First-principles data

Task: estimate the r²SCAN+U shifted to the HSE06 gap result for triclinic Ta2CrO6 [P-1].
Answer: n(0) 2.77, high-frequency relative permittivity 7.65, 589 nm refractive index 1.77, long-wavelength birefringence 0.414, optical birefringence at 589 nm 1.580 and direct absorption onset at α = 1 μm⁻¹ 1.28 eV

Task: estimate the r²SCAN result for monoclinic Al5Ga7 [C2/m].
Answer: L* (CIELAB colour) 98, a* value 0.00, CIE b* 0.00 and CIELAB chroma C* 0.00

Task: estimate the r²SCAN result for hexagonal IrNiLa [P-6m2].
Answer: interband imaginary permittivity ε″ at 0.5 eV 7.9, interband imaginary permittivity ε″ at 0.75 eV 34, interband imaginary permittivity ε″ at 1 eV 37, interband imaginary permittivity ε″ at 1.25 eV 34, interband imaginary permittivity ε″ at 1.5 eV 38 and interband imaginary permittivity ε″ at 2 eV 28

Q: What does r²SCAN with HSE06 band edges give for the Mg vacancy (VMg) in olivine Mg2SiO4 (at (0, 0, 0) on Wyckoff site 4a, growth optimized to form this defect) (remark: further charges may be stable)?
A: The energy of defect formation with the Fermi level at the gap centre is 1.43 eV.

Task: estimate the PBEsol+D3(BJ) result for orthorhombic ZnMg3O4 [Pmmm] (4 GPa).
Answer: calculated band gap 3.1 eV

Task: estimate the r²SCAN result for a (001) slab of orthorhombic CrZrSi [Pnma] (top layer Zr, then Si).
Answer: surface relaxation Δz of the outer Zr atoms (relative to the slab center, outward positive) -0.10 Å

Q: What does r²SCAN give for orthorhombic Ru2NiLa4 [Fdd2]?
A: The density of electronic states at εF is 0.67 per eV per atom.

Task: estimate the r²SCAN result for tetragonal AlCuGeSe4 [I-4].
Answer: maximum longitudinal piezoelectric coefficient e33* 0.09 C m⁻², maximum longitudinal piezoelectric strain constant 1.2 pC/N, maximum shear piezoelectric coefficient d 2.5 pC/N, magnitude of dh 0.0 pC/N, largest longitudinal piezoelectric voltage constant 13.0 mV m/N and maximum thickness-mode electromechanical coupling coefficient k_t² 0.1 %

Q: What does r²SCAN give for CaRu2Zn2B [P4/mmm]?
A: The average volume per atom is 16 Å^3/atom.

Task: estimate the HSE06 result for Pd(IO3)2 [Pbca].
Answer: E_form -0.2 eV/atom

Task: estimate the r²SCAN result for Mg2CrPd8 [C2/m].
Answer: ωp 2.72 eV, RMS Fermi velocity 2.39 ×10⁵ m/s, ρλ 19.1 ×10⁻¹⁶ Ω m², minimum plasma frequency 2.52 eV, largest principal plasma frequency 2.90 eV and ρλ product along the best axis 17.5 ×10⁻¹⁶ Ω m²

Q: What does r²SCAN give for hexagonal Gd5Ge3O [P63/mcm] (remark: metallic, and in good metals electrons carry most of the heat)?
A: The K/G is 1.57, the longitudinal speed of sound is 4.31 km/s, the speed of sound (transverse waves) is 2.53 km/s, the average sound velocity is 2.80 km/s, the T_Debye is 297 K and the κph,min is 0.66 W m⁻¹ K⁻¹.

Q: What does HSE06 give for Ag2Te2S [C2/m]?
A: The electronic density of states near the Fermi level (within about 0.2 eV) is 0.358 states/eV per atom.

Task: estimate the r²SCAN result for tetragonal ZnMn2Au [I-4m2] (remark: not the ground state).
Answer: frequency of the lowest Γ-point optical mode (negative values denote imaginary frequencies) 112.2 cm-1

Task: estimate the PBEsol result for BeZnTe2 [Pmn21].
Answer: average volume per atom 25 Å^3/atom

Task: estimate the r²SCAN result for ZrVB2 [Amm2].
Answer: E_form -0.7 eV/atom